{"formula": "C12H10N2PtS2", "sg": "C2/c", "xc": "r2SCAN+rVV10", "carbon 2p occupation number per atom": 2.5, "VBM-referenced center of mass of the occupied C 2p partial DOS [eV]": -6.02, "sulfur 3p occupation number per atom": 4.3, "VBM-referenced center of mass of the occupied S 3p partial DOS [eV]": -3.34}